formula & symmetry & functional & result \\
\hline
Y2ScRu & Imm2 & DFT-r2SCAN & volume of the unit cell (Z = 2) 194.0 Å³ \\
BiCrTeO6 & P-31c & r2SCAN+U & volume of the unit cell (18 atoms) 231.7 Å³ \\